Compound & Space group & Theory & Result \\
\hline
Pb$_{2}$AsI & R-3m & r2SCAN+rVV10 & energy above hull 0.0 meV/atom; cohesive energy 3.05 eV/atom; states at Fermi level 0.03 per eV per atom; unenhanced Sommerfeld coefficient 0.32 mJ/(mol K²); density 7.85 g/cm³; formation energy with spin-orbit coupling -0.295 eV/atom \\
Ca$_{2}$AgIn$_{7}$ & P-4m2 & DFT-r2SCAN & energy above hull 64 meV/atom; cohesive energy 2.69 eV/atom; states at Fermi level 0.20 per eV per atom; unenhanced Sommerfeld coefficient 4.8 mJ/(mol K²); density 6.16 g/cm³ \\